{"compound": "Ge2Sb2Se2S3", "space_group": "Cm", "method": "GGA-PBE", "conventional cell volume (18 atoms) [Å³]": 463.8}